At the r2SCAN+U level, nickel aluminum chromium oxide (NiAlCrO4) in P41 (at T = 300 K) shows a median mean free path of heat-carrying phonons of 35 nm, a median phonon group velocity (heat-carrying modes) of 3.9 km s⁻¹ and a median lifetime of the phonons responsible for heat conduction of 7.5 ps.